Simulation summary

PET-OMAD-S (machine-learned potential) predicts that Si5GeN8 (space group Pm, No. 6) has a unit cell volume (14 atoms) of 151.0 Å³.
DFT-r2SCAN predicts that Sn4GeTe5 (space group I4, No. 79) has a unit cell volume (20 atoms) of 632.7 Å³.
DFT-r2SCAN gives Ti4NbN5 (space group I4/m) a unit cell volume (20 atoms) of 195.0 Å³.
DFT-r2SCAN gives AlMo4N5 (space group R-3m) a unit cell volume (hexagonal axes, 240 atoms) of 2326 Å³.
DFT (LDA) predicts that RbKH2F4 (space group I422, No. 97) has a unit cell volume of 210.8 Å³ and a number of formula units Z of 2.
r2SCAN+rVV10 predicts that OsNaCl6 (space group P42/m, No. 84) has a unit cell volume (Z = 2) of 397.0 Å³.
DFT-PBE gives IrRhAl2 (space group P4/mmm) a unit cell volume (4 atoms) of 54.56 Å³.
HISS predicts that cubic GaMn3 (space group Fm-3m, No. 225) (remark: doubtful) has a unit cell volume (Z = 4) of 263.9 Å³.
MACE-MPA-0 (machine-learned potential) gives Nb2ScLaO8 (space group I-4, No. 82) a unit cell volume (Z = 2) of 311.5 Å³.
DFT-PBE gives Lu3O3BrCl2 (space group Pmmn, No. 59) a unit cell volume (18 atoms) of 378.9 Å³ and a volume per atom of 21.05 Å³.
r2SCAN+rVV10 predicts that SnGeB4O6F4 (space group Cm, No. 8) has a unit cell volume of 316.7 Å³ and a number of atoms in the cell of 32.
MACE-MPA-0 (machine-learned potential) predicts that GaAlIn4As4Sb2 (space group P1, No. 1) has a unit cell volume (Z = 1) of 354.2 Å³.
HSE06+D3(BJ) gives Hf4S7Te (space group Pm, No. 6) a unit cell volume of 268.0 Å³ and a number of formula units Z of 1.
DFT-r2SCAN predicts that PtTi3C (space group Cmcm, No. 63) has a unit cell volume (20 atoms) of 282.4 Å³.
DFT-PBE gives rock salt NaBr (space group Fm-3m, No. 225) a unit cell volume of 218.3 Å³ and a number of atoms in the cell of 8.
r2SCAN+U+rVV10 predicts that NiClF (space group P3m1, No. 156) has a unit cell volume (Z = 1) of 45.90 Å³.
DFT (LDA) predicts that ZnMgSe2 (space group P3m1, No. 156) has a unit cell volume (4 atoms) of 94.09 Å³.
DFT-HSE06 gives CdI2-type GeI2 (space group P-3m1, No. 164) a unit cell volume of 119.5 Å³, a number of formula units Z of 1 and a volume per atom of 39.82 Å³.
PET-OMat-S (machine-learned potential) predicts that ε-Ti2N (space group P42/mnm) has a unit cell volume of 74.65 Å³ and a number of formula units Z of 2.
r2SCAN+U gives MnO (space group Pmmn, No. 59) a unit cell volume (12 atoms) of 170.0 Å³.
r2SCAN+rVV10 predicts that BeCd2SSe2 (space group P3m1, No. 156) has a unit cell volume (Z = 1) of 139.9 Å³ and a volume per atom of 23.32 Å³.
r2SCAN+rVV10 predicts that LiSb2O3I (space group P321, No. 150) has a unit cell volume of 148.8 Å³ and a number of atoms in the cell of 7.
DFT-r2SCAN gives W3NbC4 (space group Fmm2, No. 42) a unit cell volume (Z = 4) of 341.8 Å³.
DFT-PBEsol predicts that GaPt2PdSc4 (space group R-3m, No. 166) has a unit cell volume (hexagonal axes, 24 atoms) of 421.9 Å³.
DFT-r2SCAN gives spinel Cr2MgS4 a unit cell volume (56 atoms) of 1052 Å³ and a volume per atom of 18.79 Å³.
DFT-PBEsol predicts that Cd2GeS4 (space group I-42m, No. 121) has a unit cell volume (Z = 2) of 343.6 Å³.
r2SCAN0 predicts that zinc blende GaSb (space group F-43m, No. 216) has a unit cell volume (8 atoms) of 226.6 Å³ and a volume per atom of 28.32 Å³.
DFT-PBE predicts that Ag (space group Fm-3m) has a unit cell volume (4 atoms) of 71.46 Å³.
PET-MAD-S 1.6+D3(BJ) (machine-learned potential) gives H4AlNF4 (space group I4/mcm, No. 140) a unit cell volume (Z = 4) of 320.4 Å³ and a volume per atom of 8.010 Å³.
r2SCAN+U gives VCr2BaO6 (space group C2/m, No. 12) a unit cell volume (20 atoms) of 278.2 Å³.
PET-OMat-S (machine-learned potential) gives α-Fe2O3 (space group R-3c, No. 167) a unit cell volume (hexagonal axes) of 318.8 Å³ and a number of formula units Z of 6.
DFT-PBE predicts that Mn (space group Fm-3m) (remark: doubtful) has a unit cell volume of 43.00 Å³ and a number of atoms in the cell of 4.